Compound, Symmetry, Method, Result
PbZnTe₂, P3m1, rev-vdW-DF2, volume of the conventional unit cell (Z = 2) 256.3 Å³
WMoO₆, Pmm2, PET-OMat-S (machine-learned potential), volume of the conventional unit cell 114.6 Å³; number of formula units Z 1
NiCu4Al2, R-3m, PBEsol, volume of the conventional unit cell (hexagonal axes) 254.5 Å³; number of formula units Z 3
CuAl₃P₂Se₂, P-4m2, r²SCAN, volume of the conventional unit cell (Z = 1) 168.0 Å³
Tl₂Hg(SeO₃)₂, R-3m, r²SCAN, volume of the conventional unit cell (hexagonal axes) 574.9 Å³; number of atoms in the cell 33
AgBSe₂, I-42d, r2SCANh, volume of the conventional unit cell 304.6 Å³; number of formula units Z 4; volume per atom 19.04 Å³
In₂GaPS₂, P3m1, r2SCAN+rVV10, volume of the conventional unit cell 145.5 Å³; number of formula units Z 1
V₂GaSn, I4/mcm, r²SCAN, volume of the conventional unit cell 552.6 Å³; number of atoms in the cell 32; volume per atom 17.27 Å³
GaAl2P2As, Cm, MACE-MPA-0 (machine-learned potential), volume of the conventional unit cell 518.0 Å³; number of atoms in the cell 24; volume per atom 21.58 Å³
Cd3ZnS2Se2, Pm, WC, volume of the conventional unit cell 203.4 Å³; number of formula units Z 1
V₃CoRh₆, P2₁/m, r²SCAN, volume of the conventional unit cell (20 atoms) 265.6 Å³
Fe₂VS₄, Cm, r²SCAN, volume of the conventional unit cell (14 atoms) 231.6 Å³; volume per atom 16.54 Å³